InCdSbS in R3m
functional: r2SCAN+rVV10
Pugh's ratio B/G: 2.61
vl: 3.79 km s⁻¹
transverse speed of sound: 1.91 km s⁻¹
average elastic wave velocity vm: 2.14 km s⁻¹
Debye characteristic temperature: 205 K
κ_min: 0.44 W/m·K